Simulation summary

| crystal | space group | functional | result |
|---|---|---|---|
| Nb4WGe3 (niobium tungsten germanide) | I4/mcm, #140 | PBEsol | conventional cell volume 512.7 Å³; number of atoms in the cell 32 |
| GaBAs2 | P-4m2, #115 | r2SCAN | volume of the unit cell 71.88 Å³; number of atoms in the cell 4 |
| MgZn2P2 (magnesium zinc phosphide) | C2/m, #12 | PET-OMat-S (machine-learned potential) | unit cell volume (10 atoms) 176.4 Å³ |
| Ba3InS4Cl | I4/mcm, #140 | BEEF-vdW | unit cell volume (Z = 4) 1055 Å³; volume per atom 29.31 Å³ |